Q: What does r2SCAN+rVV10 give for Rb₃PrSm₂Te₆ (space group C2/m, #12)?
A: The volume is 38.4 Å³/atom.

Q: What does r²SCAN give for BaSc2S4 (space group Cmcm)?
A: The electrons per atom (filled shells, Ba 5p) is 6.0, the band centre from the valence band top (filled shells, Ba 5p) is -11.92 eV, the electrons per atom (filled shells, Sc 3d) is 1.6, the electrons per atom (filled shells, S 3p) is 5.0 and the band centre from the valence band top (filled shells, S 3p) is -2.10 eV.

Task: estimate the r2SCAN+D3(BJ) result for C₁₀H₂I₂O₂S₂ (space group P2₁/c, #14) (under 1.5 GPa pressure) (remark: doubtful).
Answer: electron effective mass 2.26 m_e

Task: estimate the r2SCAN+rVV10 result for Y5Bi4P (space group I4/m).
Answer: resistivity times mean free path along worst axis 71.3 ×10⁻¹⁶ Ω m²